First-principles data

Within r²SCAN+SOC, negative charge carriers (e⁻) in CuErSrS₃ [Cmcm] is found to have a max. power factor/τ (T = 300 K) of 3.9 ×10¹⁰ W/(m K² s), a max. power factor/τ (T = 600 K) of 11 ×10¹⁰ W/(m K² s) and a max. power factor/τ (T = 900 K) of 20 ×10¹⁰ W/(m K² s). Within DFT (r2SCAN), Eu3(BO3)2 [C2/c] is found to have a single-crystal elastic constant C46 of 6.5 GPa.